DFT results

orthorhombic Cd3ZnO4 in Pmmm, #47 was studied in DFT (r2SCAN), where its unit cell volume equals 97.99 Å³ and its number of formula units Z equals 1.
Within hybrid DFT (HSE06), tetragonal CaPt2As in I-42d, #122 is found to have a unit cell volume of 405.0 Å³ and a number of atoms in the cell of 16.
Within DFT (r2SCAN), Ni3Sn-type lanthanum trialuminide is found to have a unit cell volume of 179.4 Å³ and a number of atoms in the cell of 8.
Ga2Al2BAs5 in R3m was studied in DFT (PBEsol), where its volume of the conventional unit cell (hexagonal axes, Z = 3) equals 627.8 Å³.
Within DFT (PBEsol), bcc cobalt is found to have a volume of the unit cell of 21.18 Å³ and a number of atoms in the cell of 2.
Within r2SCAN+rVV10, β-tantalum oxynitride is found to have a volume of the unit cell of 127.2 Å³ and a number of atoms in the cell of 12.
Within GFN1-xTB (tight binding), gallium arsenide (GaAs) is found to have a volume of the conventional unit cell of 192.8 Å³ and a number of formula units Z of 4.
Ca2CN in C2/m was studied in DFT (r2SCAN), where its unit cell volume (Z = 4) equals 282.9 Å³.
monoclinic Sc5ZrN6 in C2/m, #12 was studied in MACE-MPA-0 (machine-learned potential), where its volume of the conventional unit cell equals 278.0 Å³ and its number of formula units Z equals 2.
orthorhombic Cu2Al in Cmcm, #63 was studied in PET-OMat-S (machine-learned potential), where its volume of the unit cell (12 atoms) equals 151.3 Å³.
Within DFT (PBEsol), WAu4 in I4/mmm is found to have a unit cell volume (10 atoms) of 165.9 Å³ and a volume per atom of 16.59 Å³.
hexagonal TaW3Se8 in P-6m2, #187 was studied in GFN1-xTB (tight binding), where its unit cell volume (12 atoms) equals 224.5 Å³.
orthorhombic KVHFI2 in Pmmm, #47 was studied in SevenNet-0 (machine-learned potential), where its unit cell volume (Z = 1) equals 157.0 Å³.
Within hybrid DFT (HSE06), moganite (silica) in C2/c, #15 is found to have a unit-cell volume of 484.6 Å³ and a number of formula units Z of 12.
HfZrTa4 in F-43m was studied in DFT (r2SCAN), where its volume of the conventional unit cell equals 480.1 Å³ and its number of atoms in the cell equals 24.
Sc2Zr10Ga4C7Br in R-3m was studied in DFT (PBEsol), where its volume of the conventional unit cell (hexagonal axes, Z = 3) equals 1146 Å³ and its volume per atom equals 15.92 Å³.
tetragonal Na5VWS8 in P-4, #81 was studied in DFT (r2SCAN), where its volume of the conventional unit cell equals 358.9 Å³ and its number of formula units Z equals 1.
Within DFT (PBEsol), Ti4Ir2Si3Ge in Imma is found to have a unit cell volume of 583.6 Å³ and a number of formula units Z of 4.
tetragonal Ga2GeTe in I-42d, #122 was studied in PET-OMat-S (machine-learned potential), where its unit cell volume (16 atoms) equals 444.9 Å³.
Within RPBE, monoclinic InSb2S4Cl in C2/m, #12 (remark: it relaxed far from the starting structure) is found to have a unit cell volume (32 atoms) of 1066 Å³.
HfTiSn2C4 in P3m1 was studied in MS0, where its unit-cell volume equals 123.2 Å³ and its number of formula units Z equals 1.
Within SevenNet-0 (machine-learned potential), tetragonal Mg2Cd3S2Te3 in I-4m2, #119 is found to have a conventional cell volume of 624.8 Å³ and a number of formula units Z of 2.
Within DFT (PBE), ferroelectric lithium tantalate is found to have a cell volume V (hexagonal axes, Z = 6) of 322.9 Å³ and a volume per atom of 10.76 Å³.
Within DFT (r2SCAN), tetragonal Cu3GaS4 in I-42m, #121 is found to have a cell volume of 287.0 Å³, a number of formula units Z of 2 and a volume per atom of 17.94 Å³.
Within SevenNet-l3i5+D3(BJ) (machine-learned potential), HfZrS4 in C2/m is found to have a cell volume V of 524.6 Å³ and a number of formula units Z of 4.
Within rVV10, triclinic Hf2Ti2Se5S3 in P1, #1 is found to have a unit cell volume (12 atoms) of 278.1 Å³.
Within SevenNet-0 (machine-learned potential), tetragonal HfCoPtSi2 in I-4m2, #119 is found to have a unit cell volume of 147.8 Å³ and a number of atoms in the cell of 10.
Within PET-OMat-S (machine-learned potential), rhombohedral Ni3PtAs8 in R-3, #148 is found to have a unit-cell volume (hexagonal axes, Z = 3) of 604.2 Å³ and a volume per atom of 16.78 Å³.
tetragonal FeCoPd in I4mm, #107 was studied in PET-OMat-S (machine-learned potential) (remark: doubtful: it relaxed to a cell whose proportions differ from the given one's by over 8%), where its cell volume V (6 atoms) equals 77.94 Å³.
KPbIO6 in P312 was studied in r2SCAN+rVV10, where its cell volume V equals 147.2 Å³ and its number of formula units Z equals 1.
Within DFT (r2SCAN), rhombohedral La4Hf3O12 in R-3, #148 is found to have a unit cell volume (hexagonal axes, 57 atoms) of 779.2 Å³.
Within DFT (r2SCAN), tetragonal RhPdPt6 in P4/mmm, #123 is found to have a unit cell volume (8 atoms) of 120.9 Å³ and a volume per atom of 15.11 Å³.